Task: estimate the r²SCAN+U result for trigonal LaFePoO6 (#163).
Answer: energy above hull 38 meV/atom, density 6.43 g/cm³ and formation energy with spin-orbit coupling -1.860 eV/atom

Task: estimate the r²SCAN+rVV10 result for Cs2TlCd2Cl7 (I4/mmm).
Answer: energy above hull 27 meV/atom, cohesive energy 3.04 eV/atom, density 4.31 g/cm³ and formation energy with spin-orbit coupling -1.711 eV/atom

Task: estimate the r²SCAN+rVV10 result for cubic K2SCl6 (#225).
Answer: energy above hull 0.0 meV/atom, cohesive energy 2.67 eV/atom and density 2.41 g/cm³

Task: estimate the r²SCAN result for orthorhombic Np2PuS6 (#71).
Answer: energy above hull 26 meV/atom, cohesive energy 5.15 eV/atom, density 7.38 g/cm³ and formation energy with spin-orbit coupling -1.835 eV/atom

Task: estimate the r²SCAN+U result for monoclinic K2PuO3 (#12).
Answer: energy above hull 0.0 meV/atom and density 5.93 g/cm³

Q: What does r²SCAN+rVV10 give for monoclinic Au2TcBr6 (#15)?
A: The energy above hull is 42 meV/atom, the cohesive energy is 2.90 eV/atom, the density is 6.19 g/cm³ and the formation energy with spin-orbit coupling is -0.307 eV/atom.

Q: What does r²SCAN+rVV10 give for Na2LiTaSe4 (P-42m)?
A: The energy above hull is 83 meV/atom, the cohesive energy is 3.97 eV/atom, the density is 2.95 g/cm³ and the formation energy with spin-orbit coupling is -1.086 eV/atom.

Q: What does r²SCAN give for monoclinic Hf2Pt2SnGe (#6)?
A: The energy above hull is 15 meV/atom, the cohesive energy is 6.27 eV/atom, the density is 12.8 g/cm³ and the formation energy with spin-orbit coupling is -1.065 eV/atom.